First-principles data

We ran r2SCAN on orthorhombic Sc₂HfO₅ in Cmc2₁ and found that its total magnetic moment is 0.00 μB/formula unit.

We ran r2SCAN+rVV10 on orthorhombic MnSb₂S₄ in Pnma and found that its total magnetic moment is 0.00 μB/formula unit.

We ran r2SCAN on Co6AlSi in P4/mmm and found that its total magnetic moment is 9.02 μB/formula unit.

When orthorhombic Sr₃Mn₂O₅ in Immm is calculated with HSE06 (remark: another spin order may be lower), the total magnetic moment is 7.26 μB/formula unit.

We ran r2SCAN+rVV10 on rhombohedral Ca₂NI in R-3m and found that its total magnetic moment is 0.00 μB/formula unit.

When monoclinic Y₆Ga₂S in P2₁/c is calculated with r2SCAN, the total magnetic moment is 2.93 μB/formula unit.

When HoScB4 in Immm is calculated with r2SCAN (remark: 4f moments left out), the total magnetic moment is 0.00 μB/formula unit.

When FeAlSb in P4/nmm is calculated with r2SCAN+rVV10, the total magnetic moment is 0.00 μB/formula unit.

When tetragonal Ta₂Nb₆O in I4/mmm is calculated with r2SCAN, the total magnetic moment is 0.00 μB/formula unit.

We ran MVS on cubic MnFe₃N₄ in P-43m and found that its total magnetic moment is 3.35 μB/formula unit.

We ran r2SCAN on tetragonal Ti₂GaAl in P4/mmm and found that its total magnetic moment is 0.00 μB/formula unit.

We ran HSE06 on LiHS in Ama2 and found that its total magnetic moment is 0.00 μB/formula unit.

We ran r2SCAN+rVV10 on rhombohedral Ag₃NbSe₃S in R3m and found that its total magnetic moment is 0.00 μB/formula unit.

We ran r2SCAN+rVV10 on tetragonal LaBiOSe₂ in P4/nmm and found that its total magnetic moment is 0.00 μB/formula unit.

We ran r2SCAN on orthorhombic LaAu in Cmcm and found that its total magnetic moment is 0.00 μB/formula unit.

We ran HSEsol on trigonal AlSiTe₃ in P-31m and found that its total magnetic moment is 0.00 μB/formula unit.

We ran r2SCAN on orthorhombic NbNiOs in Pnma and found that its total magnetic moment is 0.00 μB/formula unit.

We ran r2SCAN+rVV10 on tetragonal Ni₂Pd₄AgAu₃ in P4mm (remark: the magnetic order is undecided) and found that its total magnetic moment is 1.99 μB/formula unit.

We ran r2SCAN on hexagonal LiBeP in P6₃mc and found that its total magnetic moment is 0.00 μB/formula unit.

We ran r2SCAN on tetragonal ZrFe₄Ge₂ in P4₂/mnm (remark: another spin order may be lower) and found that its total magnetic moment is 9.82 μB/formula unit.

We ran r2SCAN on orthorhombic Ca₂Ag₃ in Cmce and found that its total magnetic moment is 0.00 μB/formula unit.

When rhombohedral VInO₃ in R3c is calculated with WC, the total magnetic moment is 2.00 μB/formula unit.

When Ba3Sc2WO9 in P-3m1 is calculated with r2SCANh, the total magnetic moment is 0.00 μB/formula unit.

We ran r2SCAN on ZrTi3As4 in P3m1 and found that its total magnetic moment is 0.00 μB/formula unit.

When tetragonal TiNiZn₃ in P4/nmm is calculated with r2SCAN, the total magnetic moment is 0.00 μB/formula unit.

When RbCuO in I4/mmm is calculated with r2SCAN, the total magnetic moment is 0.00 μB/formula unit.

We ran PBEsol on rhombohedral Zr₄O₃ in R-3m and found that its total magnetic moment is 0.00 μB/formula unit.

When tetragonal Pd₂Cd₂Al in I4/mmm is calculated with r2SCAN, the total magnetic moment is 0.00 μB/formula unit.

When hexagonal BaSr₂Co₃O₆ in P6₃22 is calculated with r2SCAN (remark: another spin order may be lower), the total magnetic moment is 9.0 μB/formula unit.

When tetragonal CaVO₂N in P4mm is calculated with r2SCAN, the total magnetic moment is 0.00 μB/formula unit.

We ran r2SCAN on hexagonal CsFe₂O₄ in P-62c and found that its total magnetic moment is 0.00 μB/formula unit.

We ran PBEsol on tetragonal Mn₂FePd in P4/mmm (remark: another spin order may be lower) and found that its total magnetic moment is 7.88 μB/formula unit.